DFT results

## chalcopyrite GaAgS2
BEEF-vdW results
orientation-averaged shear modulus G: 18.7 GPa
orientation-averaged Young's modulus: 50.4 GPa
polycrystalline Poisson's ratio ν: 0.345
elastic tensor component C11: 73.8 GPa
elastic tensor component C12: 45.4 GPa
elastic tensor component C13: 46.3 GPa
lab value: shear modulus 19 GPa, Young's modulus 52 GPa, Poisson's ratio 0.37, C11 87.9 GPa (tetragonal, single crystal, 298 K), C12 58.4 GPa (chalcopyrite, Brillouin scattering), C13 59.2 GPa (chalcopyrite, Brillouin scattering)

## C24H22Cl2N4O6 (space group P-1)
r2SCAN+rVV10 results
K/G: 3.39
longitudinal sound velocity v_L: 3.85 km/s
transverse speed of sound: 1.77 km/s
average sound velocity: 1.99 km/s
Debye temp.: 281 K
minimal lattice thermal conductivity (k_min): 0.92 W m-1 K-1

## CrBaO4 (space group I41/a)
r2SCAN shifted to the HSE06 gap results
static refractive index n(0): 2.03
ε_∞: 4.14
refractive index at a wavelength of 589 nm: 2.11
long-wavelength birefringence: 0.033
589 nm birefringence: 0.037
V-number: 19
lab value: CrBaO4 (hashemite, Pnma): refractive index 1.96 (at 589 nm, orthorhombic)

## cubic In2O3, germanium substituting for indium neighboring magnesium substituting for indium
HSE06 hybrid DFT results
binding energy of the complex (positive = bound) for E_F at midgap: 0.40 eV
binding energy of the complex (positive = bound) for E_F at the CBM: 0.40 eV
binding energy of the complex (positive = bound) for neutral pair from neutral constituents: 2.24 eV

## CuB(S0.75Se0.25)2 (space group I-42d, no. 122), random solid solution
HSE06 hybrid DFT results
energy gap E_g from the VBM to the CB valley at k ≈ (0.23, 0, 1): 2.84 eV

## GaInAsP (space group Cc)
r2SCAN meta-GGA results
InGaP2–InGaAs2 mixing energy (I-42d endmembers as reference): 3.125 meV/atom

## CuTeCl6 (space group C2)
HSE06 hybrid DFT results
calculated direct band gap: 2.11 eV
calculated band gap with SOC: 2.05 eV

## U(C2O4)2·2H2O (space group C2/c)
r2SCAN+rVV10 results
magnetic polarization J: 0.12 T